DFT results

formula  method  remark  constant-volume specific heat (harmonic approximation, 500 K) [J g⁻¹ K⁻¹]  constant-volume specific heat (harmonic approximation, 600 K) [J g⁻¹ K⁻¹]
non-crystalline Zn-Ge-In-O (cation ratio Zn:Ge:In = 68:19:13)  r2SCAN+rVV10  a learned potential made the glass  0.544  0.560